Simulation summary

formula	space group	method	result	measured
YFe(BO3)2	R32, #155	r2SCAN+U	density 4.18 g/cm³; energy above competing phases 32 meV/atom	-
LuPt2Si2	Cmme, #67	DFT (r2SCAN)	density 12.33 g/cm³; energy above competing phases -17 meV/atom; cohesive energy 6.09 eV/atom; states at Fermi level 0.39 per eV per atom	-
Ni6Si2B	P-62m, #189	DFT (r2SCAN)	density 7.73 g/cm³; energy above competing phases -16 meV/atom; cohesive energy 5.29 eV/atom; states at Fermi level 0.41 per eV per atom	-
In	C2/m	r2SCAN+rVV10	density 7.34 g/cm³; cohesive energy 2.64 eV/atom; states at Fermi level 0.406 per eV per atom	In (I4/mmm): cohesive energy 58 kcal/mol (298 K); In (face-centred tetragonal, I4/mmm): density 7.29 g/cm³ (293 K, X-ray diffraction)